DFT results

compound  space group  case  functional  remark  result
Au2Ba2In  No. 65  -  r2SCAN meta-GGA  -  states at the Fermi level 0.63 per eV per atom
BaMgP  No. 129  -  r2SCAN+rVV10  -  quadrupole coupling size (Mg) 1.17 MHz; highest NQR line (Mg) 0.351 MHz; field gradient Vzz (P) 0.58 ×10²¹ V/m²; field gradient's asymmetry (P) 0.00
scheelite strontium tungstate  -  -  r2SCAN meta-GGA  -  distance to the next valence band 0.00 eV
Mg7S2Se3Te2  R3m  -1% biaxial strain in the (0001) plane  DFT (PBEsol)  without LO-TO splitting  highest zone-center phonon frequency 385 cm-1
Ru2P2Se  P21  -  r2SCAN+rVV10  -  largest atomic moment 0.27 μB; magnetisation 0.00 T; size of the spin polarisation at Fermi level 0.00 %
Br2Cl4K2W  No. 87  -  r2SCAN+U+rVV10  -  net magnetic moment 0.00 μB/atom
spinel CuFeRh4S8  No. 216  -  r2SCAN meta-GGA  -  electron density of states mass 15 m_e; effective density of conduction states at 300 K 1.5e+21 per cm³; distance to the next conduction band of its spin 0.00 eV; hole mass 4.9 m_e; hole density of states mass 8.6 m_e; effective density of valence states at 300 K 6.4e+20 per cm³
CdHgMg2Te4  No. 6  -  SOGGA  -  hole mass (harmonic mean over directions) 0.261 m_e; energy of mixing from MgCdTe2 and MgHgTe2 in the Amm2 structure 0.001 meV/atom